First-principles data

compound & symmetry & functional & result \\
\hline
orthorhombic La$_2$PTe & Pmmn & PBEsol & conventional cell volume 236.9 Å³; number of formula units Z 2; volume per atom 29.61 Å³ \\
orthorhombic RbH$_2$PO$_2$ & Imm2 & HSE06 & conventional cell volume 203.2 Å³; number of atoms in the cell 12 \\
Nd3Pt3Bi4 & R3m & r2SCAN & conventional cell volume (hexagonal axes, 30 atoms) 839.4 Å³ \\
monoclinic MgTiO$_3$ (magnesium titanium oxide) & C2/m & PBE & conventional cell volume 227.9 Å³; number of formula units Z 4 \\
O3-NaScO2 & R-3m & r2SCAN & conventional cell volume (hexagonal axes, Z = 3) 139.1 Å³ \\
cubic Sc$_3$TiN$_4$ (scandium titanium nitride) & Pm$\bar{3}$m & r2SCAN & conventional cell volume 86.56 Å³; number of atoms in the cell 8; volume per atom 10.82 Å³ \\
cubic Y-Au-Pb compound YAuPb & F$\bar{4}$3m & LDA & conventional cell volume 297.2 Å³; number of atoms in the cell 12 \\
cubic La$_3$Ge (lanthanum germanide) & Pm$\bar{3}$m & PBEsol & conventional cell volume 110.5 Å³; number of formula units Z 1 \\
tetragonal Ca-Y-Ni compound CaYNi$_2$ & P4/mmm & r2SCAN & conventional cell volume (Z = 1) 78.26 Å³ \\
MgZrIrCo & F-43m & MACE-MPA-0 (machine-learned potential) & conventional cell volume (Z = 4) 255.6 Å³ \\
orthorhombic Cs$_3$PO$_3$S & Pnma & r2SCAN & conventional cell volume 799.4 Å³; number of formula units Z 4 \\
orthorhombic ordered Ta$_{0.25}$Nb$_{0.75}$Pt & Fmm2 & r2SCAN & conventional cell volume (32 atoms) 518.8 Å³; volume per atom 16.21 Å³ \\
tetragonal ScAgS$_2$ (scandium silver sulfide) & P$\bar{4}$2$_1$m & PBEsol & conventional cell volume 148.2 Å³; number of formula units Z 2 \\
tetragonal Rh$_2$CoSb & - & PBE & conventional cell volume 118.4 Å³; number of formula units Z 2 \\
L12 Hf$_3$Al & - & r2SCAN & conventional cell volume (4 atoms) 80.60 Å³ \\
orthorhombic Sr-Mg-Ag compound Sr$_2$Mg$_5$Ag$_5$ & Pmmm & WC & conventional cell volume 276.3 Å³; number of atoms in the cell 12 \\
cubic Tm$_2$CdS$_4$ (thulium cadmium sulfide) & Fd$\bar{3}$m & optB88-vdW & conventional cell volume (Z = 8) 1383 Å³; volume per atom 24.70 Å³ \\
monoclinic AlSn$_2$GeC$_3$N & Pm & HSE06 & conventional cell volume 108.2 Å³; number of atoms in the cell 8; volume per atom 13.52 Å³ \\
rhombohedral CaCN$_2$ & R$\bar{3}$m & optB88-vdW & conventional cell volume (hexagonal axes) 173.6 Å³; number of atoms in the cell 12 \\
tetragonal Ti$_{11}$Sb$_5$ (titanium antimonide) & I422 & r2SCAN & conventional cell volume (32 atoms) 589.1 Å³ \\
Ga5As3Sb2 & Cm & PBE & conventional cell volume 525.4 Å³; number of atoms in the cell 20; volume per atom 26.27 Å³ \\
trigonal YGa$_5$N$_6$ (yttrium gallium nitride) & P3m1 & r2SCAN & conventional cell volume 151.5 Å³; number of atoms in the cell 12; volume per atom 12.63 Å³ \\
Nb$_2$AlC MAX phase & P6$_3$/mmc & r2SCAN & conventional cell volume (Z = 2) 116.3 Å³; volume per atom 14.54 Å³ \\
Al2Ru & Fm-3m & PET-OMat-S (machine-learned potential) & conventional cell volume (Z = 4) 201.4 Å³ \\
Cs2ZnSiO4 & Imm2 & r2SCANh & conventional cell volume (Z = 2) 341.6 Å³ \\
Pt & - & GFN1-xTB (tight binding) & conventional cell volume 69.27 Å³; number of atoms in the cell 4; volume per atom 17.32 Å³ \\
monoclinic PtPoO$_4$ & C2/c & r2SCAN+rVV10 & conventional cell volume (Z = 4) 283.9 Å³ \\
rhombohedral Ba$_3$MnPaS$_6$ (barium manganese protactinium sulfide) & R$\bar{3}$c & r2SCAN+rVV10 & conventional cell volume (hexagonal axes, 66 atoms) 1727 Å³ \\
rhombohedral MgZnSe$_2$ (magnesium zinc selenide) & R$\bar{3}$m & LDA & conventional cell volume (hexagonal axes) 228.9 Å³; number of formula units Z 3 \\
wurtzite MgO & P6$_3$mc & PBE & conventional cell volume (4 atoms) 48.77 Å³ \\
orthorhombic Na$_2$LiGa$_3$I$_{12}$ (sodium lithium gallium iodide) & P2$_1$2$_1$2$_1$ & r2SCAN+rVV10 & conventional cell volume (72 atoms) 2761 Å³ \\
cubic Sc-Ag-Cu-In compound ScAgCuIn & F$\bar{4}$3m & r2SCAN+SOC & conventional cell volume 282.8 Å³; number of formula units Z 4 \\